Simulation summary

formula; space group; method; result
BaTiO3; C2/c; r2SCAN meta-GGA; "unit cell volume 631.2 Å³; number of atoms in the cell 40"
RbAl3Sb2Te2; I-4m2; r²SCAN+rVV10; unit cell volume (16 atoms) 510.7 Å³
6H hexagonal perovskite Ba3Cr2MoO9; -; r2SCAN meta-GGA; "unit cell volume 391.8 Å³; number of atoms in the cell 30"
Ta12NiRh3; Fm-3; DFT (PBEsol); "unit cell volume 1058 Å³; number of atoms in the cell 64"
Ba3Ga2N4; Pnna; r2SCAN meta-GGA; "unit cell volume 655.6 Å³; number of formula units Z 4"
NaCrS2; P-3m1; DFT-LDA; unit cell volume (Z = 1) 67.32 Å³
Al6P5N; P31m; DFT (PBEsol); "unit cell volume 219.7 Å³; number of atoms in the cell 12"
NaMnO2; P2/c; SevenNet-0 (machine-learned potential); unit cell volume (8 atoms) 91.17 Å³
SmCo9Si2; I41/amd; r2SCAN meta-GGA; "unit cell volume (Z = 4) 593.3 Å³; volume per atom 12.36 Å³"
CaCu4As2; R-3m; DFT-LDA; unit cell volume (hexagonal axes, 21 atoms) 317.2 Å³
HfZr2TiO8; Amm2; SevenNet-l3i5 (machine-learned potential); "unit cell volume 270.5 Å³; number of atoms in the cell 24"
Sn2S3; C2/m; rVV10; "unit cell volume (Z = 2) 242.4 Å³; volume per atom 24.24 Å³"
orthorhombic perovskite NdScO3; -; RPBE; "unit cell volume 271.2 Å³; number of atoms in the cell 20"
Cs3CrO4F; I4/mcm; r2SCAN meta-GGA; "unit cell volume 789.5 Å³; number of atoms in the cell 36; volume per atom 21.93 Å³"
Li3AgCl4; I-42m; DFT (PBEsol); unit cell volume (16 atoms) 341.0 Å³
ZnSe; Pmmn; Stillinger-Weber (force field); unit cell volume (Z = 6) 322.4 Å³
CdTe; Pnma; DFT (PBEsol); unit cell volume (8 atoms) 259.1 Å³
xenotime YPO4; -; DFT (PBE); "unit cell volume 294.7 Å³; number of formula units Z 4"
Heusler MnPd2Sb; -; SevenNet-0 (machine-learned potential); "unit cell volume 271.9 Å³; number of formula units Z 4"
LaInTe2; R3m; PET-OMat-S (machine-learned potential); "unit cell volume (hexagonal axes, 12 atoms) 460.7 Å³; volume per atom 38.40 Å³"
Al4NPAs2; Pmm2; r2SCAN meta-GGA; unit cell volume (Z = 1) 147.7 Å³
Hf2Ti2C3; C2/m; r2SCAN meta-GGA; "unit cell volume 182.0 Å³; number of atoms in the cell 14; volume per atom 13.00 Å³"
SnTe2; I4/mmm; rev-vdW-DF2; "unit cell volume (12 atoms) 398.5 Å³; volume per atom 33.21 Å³"
arsenopyrite-type FeAsSe; -; r2SCAN meta-GGA; unit cell volume (Z = 4) 188.1 Å³
ZrCuZn; Imma; r2SCAN meta-GGA; "unit cell volume 190.7 Å³; number of atoms in the cell 12"
TiY3N4; Pm; HSE06 hybrid DFT; "unit cell volume 124.8 Å³; number of formula units Z 1; volume per atom 15.59 Å³"
Nb2SiN; Amm2; PET-MAD-S 1.6 (machine-learned potential); "unit cell volume 327.3 Å³; number of atoms in the cell 24"
Ti6FeSb2; P-62m; r2SCAN meta-GGA; unit cell volume (9 atoms) 156.7 Å³
Mn3FeV2F12; Cmm2; r²SCAN+U; "unit cell volume (36 atoms) 461.5 Å³; volume per atom 12.82 Å³"
Pb2SSe; R-3m; DFT (PBE); "unit cell volume (hexagonal axes) 341.8 Å³; number of formula units Z 3"
ZrNb3Zn8; P3m1; r2SCAN meta-GGA; unit cell volume (12 atoms) 182.4 Å³
NbV2Au9; P-3m1; r2SCAN meta-GGA; "unit cell volume 209.5 Å³; number of atoms in the cell 12"